First-principles data

r2SCAN gives CeRu2CP [Cmcm] a shear modulus of 83.4 GPa, a Young's modulus of 218 GPa, a Poisson ratio of 0.31, a density of 8.47 g/cm³, a hydrostatic bulk modulus of 186 GPa and a universal anisotropy index of 0.24.